Within r²SCAN+rVV10, trigonal Pb2As2S3Po2 (space group P-3m1, trigonal) is found to have a unit cell volume of 239.0 Å³, a number of formula units Z of 1 and a volume per atom of 26.55 Å³. cubic AlCuPtTa (space group F-43m, cubic) was studied in EAM (force field), where its unit cell volume equals 248.7 Å³, its number of atoms in the cell equals 16 and its volume per atom equals 15.55 Å³. Zr2MoAl3 (space group P63/mmc) was studied in r2SCAN meta-GGA, where its volume of the conventional unit cell equals 215.4 Å³ and its number of atoms in the cell equals 12. triclinic Sn2Fe3Ge3 (space group P-1, triclinic) was studied in r2SCAN meta-GGA, where its volume of the conventional unit cell equals 278.7 Å³ and its number of atoms in the cell equals 16. Within rigid-ion Morse (force field), MgZnSiGeO6 (space group R3) is found to have a unit cell volume (hexagonal axes) of 284.3 Å³, a number of formula units Z of 3 and a volume per atom of 9.478 Å³. tetragonal CdCa5 (space group P4/mmm, tetragonal) was studied in DFT (PBEsol), where its cell volume V equals 216.0 Å³ and its number of formula units Z equals 1. Na2ZnSiTe4 (space group C2) was studied in r²SCAN+rVV10, where its cell volume V equals 491.0 Å³ and its number of atoms in the cell equals 16. Within PET-OMat-S (machine-learned potential), rhombohedral NiCd (space group R-3m, rhombohedral) is found to have a cell volume (hexagonal axes, 18 atoms) of 283.5 Å³. Within r²SCAN+U+rVV10, monoclinic Fe2CaBr8 (space group C2/m, monoclinic) is found to have a unit cell volume of 713.7 Å³ and a number of atoms in the cell of 22. Cd2ZnS3 (space group P3m1) was studied in PET-OMAD-S (machine-learned potential), where its unit cell volume equals 137.0 Å³ and its number of atoms in the cell equals 6. tetragonal CaC2 (space group I4/mmm, tetragonal) was studied in PET-MAD-S 1.6 (machine-learned potential), where its unit cell volume (6 atoms) equals 97.34 Å³ and its volume per atom equals 16.22 Å³. Within DFT (PBEsol), orthorhombic TaZrHf2Si4 (space group Pmm2, orthorhombic) is found to have a unit cell volume (Z = 1) of 134.8 Å³. Within r2SCAN meta-GGA, hexagonal RuSrGe3 (space group P6_3/mmc, hexagonal) is found to have a unit cell volume of 193.9 Å³ and a number of formula units Z of 2. Within r2SCAN meta-GGA, trigonal Hf2NiS4 (space group P-3m1, trigonal) is found to have a conventional cell volume of 265.6 Å³ and a number of formula units Z of 2. Within DFT (PBEsol), orthorhombic SnGa2PtCa (space group Fmm2, orthorhombic) is found to have a cell volume of 418.5 Å³ and a number of atoms in the cell of 20. Within PET-OMat-S (machine-learned potential), trigonal Mo3Ti2HfN6 (space group P3m1, trigonal) is found to have a unit cell volume of 123.6 Å³, a number of formula units Z of 1 and a volume per atom of 10.30 Å³.